r²SCAN with HSE06 band edges predicts that a largely disordered AuSc gate electrode on amorphous HfO₂, with 4.5 interfacial O atoms per nm² (remark: a learned potential made the glass; doubtful) has a hole barrier height of 4.63 eV. r²SCAN with HSE06 band edges predicts that a crystalline WAlC₂ gate electrode on amorphous ZrO₂, with 4.5 interfacial O atoms per nm² (remark: a learned potential made the glass; doubtful) has a hole barrier height of 4.115 eV. r²SCAN with HSE06 band edges predicts that a Co₃Pt gate electrode on amorphous ZrO₂ (remark: a learned potential made the glass; doubtful) has a hole barrier height of 3.384 eV. r²SCAN with HSE06 band edges predicts that a MoSn gate electrode on amorphous ZrO₂ (remark: a learned potential made the glass; doubtful) has a hole barrier height of 3.501 eV. r²SCAN with HSE06 band edges predicts that crystalline CrNi on amorphous ZrO2 (remark: a learned potential made the glass; doubtful) has a hole barrier height of 3.625 eV. r²SCAN with hybrid band edges gives amorphous P₀.₅Ti₀.₅O₁.₉₃N₀.₂₁ on a GaN substrate (remark: a learned potential made the glass) a ΔEv (barrier for holes from GaN into P₀.₅Ti₀.₅O₁.₉₃N₀.₂₁) of 0.672 eV. r²SCAN with HSE06 band edges gives Ga3Si on amorphous HfO2 (remark: a learned potential made the glass; doubtful) a hole barrier height of 3.974 eV. r²SCAN+rVV10 with HSE06 band edges gives BiOBr monolayer/TiS₂ (remark: this method failed a lab check: a barrier's change between two contacts, against spectra) a hole barrier height of 2.06 eV. r²SCAN with hybrid band edges predicts that amorphous Al₀.₇Y₀.₃O₁.₀₉N₀.₂₇ on a GaN substrate (remark: a learned potential made the glass) has a ΔEv (barrier for holes from GaN into Al₀.₇Y₀.₃O₁.₀₉N₀.₂₇) of 0.557 eV. r²SCAN with hybrid band edges predicts that amorphous P2Zr2O9 on 4H-SiC (remark: a learned potential made the glass) has a ΔEv (barrier for holes from 4H-SiC into P₂Zr₂O₉) of 2.59 eV. r²SCAN with HSE06 band edges predicts that a Pt₃Ir gate electrode on amorphous HfO₂ (remark: a learned potential made the glass; doubtful) has a hole barrier height of 2.88 eV. r²SCAN with HSE06 band edges predicts that a crystalline BeNi gate electrode on amorphous HfO₂, with 4.5 interfacial O atoms per nm² (remark: a learned potential made the glass; doubtful) has a hole barrier height of 3.583 eV. r²SCAN with hybrid band edges predicts that amorphous Nb₀.₈Sn₀.₂O₁.₇₅N₀.₄₄ on a 4H-SiC substrate (remark: a learned potential made the glass) has a ΔEv (barrier for holes from 4H-SiC into Nb₀.₈Sn₀.₂O₁.₇₅N₀.₄₄) of 1.356 eV. r²SCAN with hybrid band edges predicts that amorphous DyGaO3 on GaN (remark: a learned potential made the glass; 4f levels left out) has a ΔEv (barrier for holes from GaN into DyGaO₃) of 1.196 eV. r²SCAN with HSE06 band edges predicts that a crystalline TiZrN₂ gate electrode on amorphous ZrO₂ (remark: a learned potential made the glass; doubtful) has a hole barrier height of 4.338 eV. r²SCAN with HSE06 band edges predicts that a crystalline Tc₃Mo gate electrode on amorphous Al₂O₃, with 7 interfacial O atoms per nm² (remark: a learned potential made the glass; doubtful) has a hole barrier height of 3.332 eV. r²SCAN with HSE06 band edges predicts that a Tl₃Zr gate electrode on amorphous ZrO₂ (remark: a learned potential made the glass; doubtful) has a hole barrier height of 4.07 eV. r²SCAN with dielectric-dependent hybrid r²SCAN band edges gives epitaxial SrZrO₃ on a Ge (100) substrate, with 0 added O atoms (remark: this method failed its lab check) a ΔEv (barrier for holes from Ge into SrZrO₃) of 3.77 eV and an internal photoemission barrier of 2.64 eV. r²SCAN with hybrid band edges gives amorphous Ba₂Ta₂O₇ on a 4H-SiC substrate (remark: a learned potential made the glass) a ΔEv (barrier for holes from 4H-SiC into Ba₂Ta₂O₇) of 2.68 eV. r²SCAN with HSE06 band edges predicts that HfW on amorphous SiO2 (remark: a learned potential made the glass; doubtful) has a hole barrier height of 5.341 eV. r²SCAN with HSE06 band edges gives a crystalline CuIr gate electrode on amorphous HfO₂ (remark: a learned potential made the glass; doubtful) a hole barrier height of 3.023 eV. r²SCAN with HSE06 band edges predicts that a crystalline TiWC₂ gate electrode on amorphous ZrO₂ (remark: a learned potential made the glass; doubtful) has a hole barrier height of 3.782 eV. r²SCAN with hybrid band edges predicts that amorphous Ta₀.₈Ti₀.₂O₂.₄ on a GaN substrate (remark: a learned potential made the glass) has a ΔEv (barrier for holes from GaN into Ta₀.₈Ti₀.₂O₂.₄) of 1.222 eV. r²SCAN with dielectric-dependent hybrid r²SCAN band edges gives amorphous Al₂O₃ on an InP (100) substrate (remark: a learned potential made the glass; this method failed its lab check) a ΔEv (barrier for holes from InP into Al₂O₃) of 3.36 eV and an internal photoemission barrier of 4.01 eV.